Computed values

GaFeMn2 [P4/mmm, no. 123] by GGA-PBEsol (remark: other calculations of this phase find no net moment) => net moment 5.60 μB/formula unit
HfZr3Re6Zn2 [P3m1] by r²SCAN (remark: the magnetic order is undecided) => total magnetization per formula unit 0.29 μ_B
manganese aluminate spinel by HSE06+D3 (remark: D3 may have made this false; in its own antiferromagnetic order) => total magnetic moment 0.00 μB/formula unit
Ti2ZrN [Imma, no. 74] by r²SCAN => net moment per formula unit 0.00 μB
CrNiO3 [R3c, no. 161] by r²SCAN+U => magnetic moment 4.0 μB/formula unit
SnCaTe2 [P4/nmm, no. 129] by HSE06+D3 => total spin moment 0.00 μB per formula unit
Y5Ge2O12 [C2/m] by r²SCAN => magnetic moment 1.00 μB per formula unit
Sr2PdRhO6 [C2/m] by r²SCAN => net magnetic moment 3.0 μB/formula unit
L10 NiCo by WC => magnetic moment per formula unit 2.32 μB
Mg5SiP2 [C2/c, no. 15] by r²SCAN+rVV10 => total spin moment 0.00 μB/formula unit
Ca2GeSiN4 [I-4, no. 82] by r²SCAN => magnetic moment per formula unit 0.00 μB
Pd12Co2NiMn [I4/mmm, no. 139] by WC (remark: another spin order may be lower) => net moment per formula unit 12.02 μB